Calculated properties

| compound | symmetry | theory | result | measured |
|---|---|---|---|---|
| Mg3NiMn2O6 | P-3m1 | r2SCAN+U | ρ 4.76 g/cc; energy relative to competing phases 18 meV per atom | - |
| Cl4La2O2Zn | P-4m2, no. 115 | DFT-r2SCAN | ρ 4.44 g/cc; energy relative to competing phases 41 meV per atom; E_coh per atom 5.00 eV/atom | - |
| OsSc6Te2 | P-62m, no. 189 | DFT-r2SCAN | ρ 5.94 g/cc; energy relative to competing phases -12 meV per atom; E_coh per atom 4.88 eV/atom; total DOS at the Fermi energy 0.85 per eV per atom | - |
| hieratite (KSF) | - | DFT-r2SCAN | ρ 2.82 g/cc; energy relative to competing phases -79 meV per atom; E_coh per atom 4.71 eV/atom | density 2.66 g/cm³ (cubic) |
| cesium hexafluorostannate(IV) (Cs2SnF6) | P-3m1, no. 164 | DFT-r2SCAN | ρ 4.78 g/cc; E_coh per atom 4.12 eV/atom | - |
| HgK2Se2 | I4/mmm, no. 139 | r2SCAN+rVV10 | ρ 3.95 g/cc; energy relative to competing phases 19 meV per atom; E_coh per atom 2.57 eV/atom | - |
| Cl6LuRb3 | R-3, no. 148 | DFT-PBE | ρ 2.81 g/cc; energy relative to competing phases 4 meV per atom; E_coh per atom 3.67 eV/atom | - |
| Br8Ge2Sn3 | P3m1, no. 156 | r2SCAN+rVV10 | ρ 4.47 g/cc; energy relative to competing phases 51 meV per atom; E_coh per atom 2.99 eV/atom | - |
| CuO8Pt5 | P-4m2, no. 115 | DFT-PBEsol | ρ 11.45 g/cc; total DOS at the Fermi energy 0.77 per eV per atom | - |
| MgNi2Sn | Fm-3m | DFT-PBEsol | ρ 7.65 g/cc; total DOS at the Fermi energy 0.49 per eV per atom | - |
| Mo3N6Si2 | P-3m1, no. 164 | DFT-r2SCAN | ρ 6.28 g/cc; E_coh per atom 5.87 eV/atom; total DOS at the Fermi energy 0.18 per eV per atom | - |
| HgHfF6 | R-3 | r2SCAN+U | ρ 6.29 g/cc; energy relative to competing phases 44 meV per atom | - |